First-principles data

According to DFT-r2SCAN, Ca3Ga2Sb4 (C2/c) has a Sb-site bond length averaged over the 2 nearest neighbours of 2.676 Å.